Compound, Space group, Case, Method, Phonon frequency below which 50% of the heat is carried for a grain size of 100 nm [1/cm], Phonon frequency below which 90% of the heat is carried for a grain size of 100 nm [1/cm]
monoclinic LaAsO3, "P21/m, no. 11", T/K = 300, r2SCAN meta-GGA, 92, 456
CoMn2S4, C2/m, at 300 K, r2SCAN meta-GGA, 71, 221